DFT results

| Crystal | Space group | Functional | Result |
|---|---|---|---|
| LiAgRuH₆ | P-6m2 | r2SCAN | volume of the conventional unit cell 92.53 Å³; number of atoms in the cell 9 |
| α-SrAl₂O₄ | - | r2SCAN | unit-cell volume 383.4 Å³; number of atoms in the cell 28 |
| NaAgC₂ | P4/mmm | PBEsol | unit-cell volume (4 atoms) 72.05 Å³ |
| MgMo₂Rh₃ | P4/mmm | PBEsol | cell volume (Z = 1) 86.64 Å³ |
| Ga3Al2AsP3Sb | C2 | MACE-MPA-0+D3(BJ) (machine-learned potential) | unit cell volume 888.1 Å³; number of formula units Z 4 |
| Sr₂CdSi | Amm2 | PET-OMAD-S (machine-learned potential) | volume of the unit cell (Z = 2) 243.6 Å³ |
| TiOS | P4/nmm | r2SCAN+rVV10 | volume of the unit cell 70.20 Å³; number of formula units Z 2 |
| Ge₃I₄Br₂ | C2/m | r2SCAN+rVV10 | unit-cell volume 607.9 Å³; number of atoms in the cell 18; volume per atom 33.77 Å³ |